crystal; symmetry; theory; result
PbCdSSe; R3m; PET-MAD-S 1.6 (machine-learned potential); "unit cell volume (hexagonal axes) 298.3 Å³; number of formula units Z 3; volume per atom 24.86 Å³"
PdYbAs; P-62m; r²SCAN; "unit cell volume 171.2 Å³; number of formula units Z 3; volume per atom 19.02 Å³"